Q: What does DFT (r2SCAN) give for Ga3TiZr4 [Pmm2, #25]?
A: The volume per atom is 19.6 Å^3/atom.